We ran DFT-PBE on L12 PtNi₃ (Pm3̄m) and found that its volume of the conventional unit cell (Z = 1) is 48.82 Å³ and its volume per atom is 12.20 Å³.
When TlBr (P6₃/mmc) is calculated with r2SCAN+rVV10+SOC, the volume of the conventional unit cell (Z = 2) is 140.7 Å³.
When YNi₂Zn (Pmma) is calculated with DFT-PBEsol, the volume of the conventional unit cell (8 atoms) is 124.3 Å³.
When Sn₅C (P3m1) is calculated with DFT-PBEsol, the volume of the conventional unit cell (6 atoms) is 168.9 Å³.
When LuInGa₂N₄ (I4̄) is calculated with DFT-PBEsol, the volume of the conventional unit cell is 215.7 Å³, the number of formula units Z is 2 and the volume per atom is 13.48 Å³.
We ran r2SCAN+SOC on Fr₂AuScBr₂Cl₄ (I4/mmm) and found that its volume of the conventional unit cell is 662.1 Å³ and its number of formula units Z is 2.
When In2Al3As4Bi (I-4m2) is calculated with DFT-PBEsol, the volume of the conventional unit cell is 531.9 Å³ and the number of atoms in the cell is 20.
When AcIrAsO (P4/nmm) is calculated with DFT (r2SCAN), the volume of the conventional unit cell is 155.1 Å³ and the number of formula units Z is 2.
When NbGeCSi (P3m1) is calculated with DFT-PBEsol, the volume of the conventional unit cell is 64.57 Å³, the number of atoms in the cell is 4 and the volume per atom is 16.14 Å³.
We ran DFT (r2SCAN) on LuZr₂Ga₃ (Cmcm) and found that its volume of the conventional unit cell is 481.7 Å³ and its number of atoms in the cell is 24.
When Sn2GeSiO8 (P2/m) is calculated with SevenNet-l3i5 (machine-learned potential), the volume of the conventional unit cell is 127.9 Å³, the number of formula units Z is 1 and the volume per atom is 10.66 Å³.
When 211 MAX phase V₂AlC is calculated with HISS, the volume of the conventional unit cell is 91.00 Å³, the number of formula units Z is 2 and the volume per atom is 11.38 Å³.
When AgIn₂ (P3̄m1) is calculated with PET-OMat-S (machine-learned potential), the volume of the conventional unit cell is 70.79 Å³ and the number of formula units Z is 1.
We ran optB88-vdW on Zn₂TeSe (P4mm) and found that its volume of the conventional unit cell is 104.4 Å³ and its number of atoms in the cell is 4.
We ran DFT-PBEsol on ScInO₃ (R32) and found that its volume of the conventional unit cell (hexagonal axes, Z = 6) is 364.9 Å³.
We ran MACE-MPA-0+D3(BJ) (machine-learned potential) on Lu₂Se₃ (R3̄m) and found that its volume of the conventional unit cell (hexagonal axes, Z = 3) is 406.4 Å³.
We ran DFT (r2SCAN) on CuHgSI (Pna21) and found that its volume of the conventional unit cell (16 atoms) is 424.4 Å³.
When Ca₂GeO₄ (Fd3̄m) is calculated with DFT (r2SCAN), the volume of the conventional unit cell (Z = 8) is 723.0 Å³ and the volume per atom is 12.91 Å³.
We ran r2SCAN+D3(BJ)-ATM on ZnO (P42/mnm) and found that its volume of the conventional unit cell (8 atoms) is 98.06 Å³.
We ran DFT-PBEsol on PtSbSe (Pmn2₁) and found that its volume of the conventional unit cell is 132.6 Å³ and its number of formula units Z is 2.
We ran DFT (r2SCAN) on MnCu₄Zn (C2/m) and found that its volume of the conventional unit cell is 147.6 Å³, its number of formula units Z is 2 and its volume per atom is 12.30 Å³.
When Cd₂SnGeP₄ (I4̄) is calculated with hybrid DFT (HSE06), the volume of the conventional unit cell (16 atoms) is 383.5 Å³.
When SrCaNBr (R3̄m) is calculated with revTPSS, the volume of the conventional unit cell (hexagonal axes, Z = 6) is 540.7 Å³.
We ran DFT-PBEsol on BaCu (P6₃/mmc) and found that its volume of the conventional unit cell is 267.9 Å³ and its number of formula units Z is 4.
When Pb2S (C2/m) is calculated with r2SCAN+rVV10, the volume of the conventional unit cell (Z = 30) is 2500 Å³.
When ZnGa₂SiN₄ (I4̄2m) is calculated with DFT (LDA), the volume of the conventional unit cell (16 atoms) is 168.9 Å³.
When SrK₂SiS₃Se (P1) is calculated with DFT (r2SCAN), the volume of the conventional unit cell is 213.7 Å³ and the number of atoms in the cell is 8.
When SbAsSe₄ (C2/m) is calculated with r2SCAN+rVV10, the volume of the conventional unit cell is 673.4 Å³, the number of formula units Z is 4 and the volume per atom is 28.06 Å³.
When Fe₂Mn (P3̄m1) is calculated with DFT (r2SCAN) (remark: doubtful), the volume of the conventional unit cell is 38.57 Å³, the number of atoms in the cell is 3 and the volume per atom is 12.86 Å³.
We ran r2SCAN+U on LiCoFeF₆ (P321) and found that its volume of the conventional unit cell is 287.8 Å³ and its number of atoms in the cell is 27.
We ran HSEsol on Ba₃GaN₃ (P2₁/c) and found that its volume of the conventional unit cell is 537.0 Å³, its number of atoms in the cell is 28 and its volume per atom is 19.18 Å³.
We ran SevenNet-0 (machine-learned potential) on GeSi7 (P-4m2) and found that its volume of the conventional unit cell is 166.1 Å³ and its number of formula units Z is 1.